{"compound": "CmAsS", "space_group": "#11", "method": "r2SCAN meta-GGA", "formation energy with spin-orbit coupling [eV/atom]": -1.682, "states at Fermi level with spin-orbit coupling [per eV per atom]": 0.003}